Formula & Symmetry & Theory & Result \\
\hline
C9H10BrNO4S & P-1 & r²SCAN+rVV10 & field gradient Vzz (N) -10.0 ×10²¹ V/m²; field gradient's asymmetry (N) 0.35; quadrupole coupling size (N) 4.95 MHz; highest NQR line (N) 4.14 MHz; field gradient Vzz (S) 3.48 ×10²¹ V/m²; field gradient's asymmetry (S) 0.10 \\
Rb3GaSe3 & C2/m & r²SCAN+rVV10 & field gradient Vzz (Ga) 5.66 ×10²¹ V/m²; field gradient's asymmetry (Ga) 0.67; quadrupole coupling size (Ga) 23.4 MHz; highest NQR line (Ga) 12.5 MHz \\
Ba2ScMoO6 & I4/mmm & r²SCAN+U & field gradient Vzz (Ba) -3.64 ×10²¹ V/m²; field gradient's asymmetry (Ba) 0.00; quadrupole coupling size (Ba) 20.7 MHz; highest NQR line (Ba) 10.4 MHz; field gradient Vzz (Sc) 2.01 ×10²¹ V/m²; field gradient's asymmetry (Sc) 0.02 \\
K2MgNp2S6 & C2/m & r²SCAN+rVV10 & field gradient Vzz (K) -1.83 ×10²¹ V/m²; field gradient's asymmetry (K) 0.09; quadrupole coupling size (K) 2.66 MHz; highest NQR line (K) 1.33 MHz; field gradient Vzz (Mg) -0.50 ×10²¹ V/m²; field gradient's asymmetry (Mg) 0.39 \\
SrCaSi4 & P-3m1 & r2SCAN & field gradient Vzz (Sr) 1.39 ×10²¹ V/m²; field gradient's asymmetry (Sr) 0.00; quadrupole coupling size (Sr) 10.2 MHz; highest NQR line (Sr) 1.71 MHz; field gradient Vzz (Ca) 1.25 ×10²¹ V/m²; field gradient's asymmetry (Ca) 0.00 \\
normal spinel magnesium orthostannate & - & r2SCAN & field gradient Vzz (Mg) 0.103 ×10²¹ V/m²; field gradient's asymmetry (Mg) 0.00; quadrupole coupling size (Mg) 0.495 MHz; highest NQR line (Mg) 0.148 MHz; field gradient Vzz (Sn) 0.00 ×10²¹ V/m²; field gradient Vzz (O) 9.60 ×10²¹ V/m² \\
C20H16Br2 & P-1 & r²SCAN+rVV10 & field gradient Vzz (Br) 69.9 ×10²¹ V/m²; field gradient's asymmetry (Br) 0.02; quadrupole coupling size (Br) 522 MHz; highest NQR line (Br) 261 MHz \\
Sr6PaO8 & Fm-3m & r2SCAN & field gradient Vzz (Sr) 5.31 ×10²¹ V/m²; field gradient's asymmetry (Sr) 0.54; quadrupole coupling size (Sr) 39.1 MHz; highest NQR line (Sr) 6.37 MHz \\